{"formula": "C6H4O4N2·H2O", "sg": "P-1, #2", "xc": "r2SCAN+rVV10", "unit cell volume (38 atoms) [Å³]": 342.8}
{"formula": "Ni4SiGe3", "sg": "Pm, #6", "xc": "GGA-PBEsol", "unit cell volume [Å³]": 102.3, "number of formula units Z": 1}